formula & space group & functional & remark & result \\
\hline
TiWO$_{5}$ & I4mm, tetragonal & r²SCAN+rVV10 & - & unit cell volume 242.8 Å³; number of formula units Z 2 \\
Sc$_{2}$Zr$_{3}$HgB$_{8}$Bi & P3m1, trigonal & r²SCAN & - & unit cell volume 195.3 Å³; number of atoms in the cell 15 \\
La₂URu₂ & #15 & r²SCAN & - & unit cell volume (Z = 4) 502.0 Å³; volume per atom 25.10 Å³ \\
MoFe$_{2}$Pt$_{5}$ & Pbam, orthorhombic & r²SCAN & - & unit cell volume 234.4 Å³; number of atoms in the cell 16 \\
Fr$_{2}$MoOI$_{5}$ & I4mm, tetragonal & PBEsol & not the ground state & unit cell volume (Z = 2) 736.4 Å³; volume per atom 40.91 Å³ \\
AgCuIn2 & P3m1 & r²SCAN & - & unit cell volume 79.10 Å³; number of atoms in the cell 4; volume per atom 19.78 Å³ \\
ordered W$_{0.5}$Mo$_{0.5}$SSe & Cm, monoclinic & PBE+D3(BJ) & - & unit cell volume 447.1 Å³; number of atoms in the cell 24; volume per atom 18.63 Å³ \\
Ba$_{2}$ScN$_{4}$ & I4/mmm, tetragonal & PBEsol & - & unit cell volume (Z = 2) 242.9 Å³ \\